According to r2SCAN+rVV10, hexagonal KPb2C2O6F (P63/mmc) has a volume of the unit cell of 331.2 Å³, a number of atoms in the cell of 24 and a volume per atom of 13.80 Å³.
According to PBE, cubic LiCu2Si (lithium copper silicide) (Fm-3m) has a cell volume of 191.2 Å³ and a number of atoms in the cell of 16.
According to vdW-DF2, orthorhombic CdMgSe2 (cadmium magnesium selenide) (Pmmn) has a volume of the unit cell of 244.9 Å³ and a number of atoms in the cell of 8.
At the HSE06 level, tetragonal Nb4Zr4SiGe3 (I4mm) shows a unit cell volume (24 atoms) of 441.4 Å³.
At the PET-OMat-S (machine-learned potential) level, CaLa2FeO6 (R-3) shows a unit-cell volume (hexagonal axes) of 402.2 Å³ and a number of formula units Z of 3.
According to vdW-DF-C09, cubic Ta-Mo-Ni-Al compound TaMoNiAl (F-43m) has a unit-cell volume of 232.5 Å³, a number of formula units Z of 4 and a volume per atom of 14.53 Å³.
According to r2SCAN, Ni12Zn2P7 (R-3) has a conventional cell volume (hexagonal axes) of 769.2 Å³, a number of atoms in the cell of 63 and a volume per atom of 12.21 Å³.
At the r2SCAN+rVV10 level, K4H2S (R-3m) shows a cell volume (hexagonal axes) of 650.4 Å³ and a number of formula units Z of 3.
According to r2SCAN+rVV10, hexagonal SnS (tin sulfide) (P63mc) has a volume of the conventional unit cell (Z = 2) of 108.6 Å³.
At the r2SCAN level, orthorhombic Zr2MgN (zirconium magnesium nitride) (Cmcm) shows a unit cell volume (16 atoms) of 280.5 Å³.
According to r2SCAN, monoclinic Mg2Ge2As3P (C2) has a conventional cell volume (16 atoms) of 383.2 Å³.
At the HSE06 level, tetragonal Ag2HgO2 (silver mercury oxide) (P43212) shows a conventional cell volume (20 atoms) of 345.8 Å³.